crystal  symmetry  case  method  remark  result
BaCuScS3  Cmcm  -  DFT-r2SCAN  -  rms displacement along one axis at 298 K (Ba) 0.100 Å; rms displacement along one axis at 298 K (Cu) 0.106 Å; rms displacement along one axis at 298 K (Sc) 0.086 Å; rms displacement along one axis at 298 K (S) 0.086 Å
Ta$_{3}$Ru$_{4}$Zn  P4/mmm, no. 123  -  DFT-r2SCAN  -  elastic constant (C11) 420 GPa; elastic constant (C12) 161 GPa; elastic constant (C13) 194 GPa; elastic constant (C33) 403 GPa; elastic constant (C44) 125 GPa; elastic constant (C66) 83.3 GPa
BaAg2GeSe3S  P1  holes  HSE06 + spin-orbit coupling  -  highest power factor over relaxation time (300 K) 2.7 ×10¹⁰ W/(m K² s); highest power factor over relaxation time (600 K) 7.3 ×10¹⁰ W/(m K² s); highest power factor over relaxation time (900 K) 13 ×10¹⁰ W/(m K² s)
Al$_{2}$O$_{3}$(0001) [R$\bar{3}$c] with a GaSb(111)B [F$\bar{4}$3m] overlayer, lattice match 2  -  -  r²SCAN+rVV10 with HSE06 band edges  -  valence offset (film less substrate) 3.98 eV; conduction offset (film less substrate) -3.61 eV
W(110) on ZrO2(111) (baddeleyite structure)  -  -  r²SCAN+rVV10 with HSE06 band edges  -  electron barrier 1.34 eV
Rb$_{2}$Ag$_{2}$PaTe$_{4}$  C2/m, no. 12  -  r²SCAN+rVV10 shifted to the HSE06 gap  -  refractive index at 589 nm (nearly perpendicular to the ab plane) 2.77; refractive index at 589 nm (along b) 3.01; refractive index at 589 nm (at 3° from a) 3.15
Ag$_{2}$MgSiSe$_{3}$S  Cm, no. 8  Se vacancy, site 2a at 0.66 0 0.25  r²SCAN with HSE06 band edges  -  zero phonon line (electron capture at charge +2) 1.20 eV; relaxation energy (electron capture at charge +2) 0.84 eV; mean phonon energy (electron capture at charge +2) 14 meV; lower bound on the Huang Rhys factor (electron capture at charge +2) 59.3; classical barrier to nonradiative capture (electron capture at charge +2) 0.04 eV
Fm-3m PbTe(100) on Fm-3m NaF(100), fit 2  -  -  r²SCAN+rVV10  -  work of separation 0.259 J/m²; shortest distance across 2.96 Å; interface dipole 0.578 eV
TiCuP  Pnma, no. 62  -  DFT-r2SCAN  -  mean interband ε2 from 800 to 2500 nm 36
CrPdFe$_{2}$Ni$_{2}$  Imm2, no. 44  -  DFT-r2SCAN  not the ground state; doubtful: two programs disagree under PBEsol  formation energy 0.08 eV/atom
MgCdZn$_{2}$S$_{4}$  I$\bar{4}$2m, no. 121  -  PET-OMAD-S+D3(BJ) (machine-learned potential)  -  shear modulus (Hill average) 22.71 GPa; Young's modulus (Hill average) 61.56 GPa; elastic constant C11 86.47 GPa; elastic constant C12 61.90 GPa; elastic constant C13 62.11 GPa; elastic constant C33 93.80 GPa
Bi$_{3}$CuO$_{6}$  P2/m, no. 10  -  DFT-r2SCAN  -  strongest infrared line 449 cm-1; strongest infrared line's intensity 1432 km/mol; total infrared intensity 8726 km/mol; highest polar longitudinal frequency 616 cm-1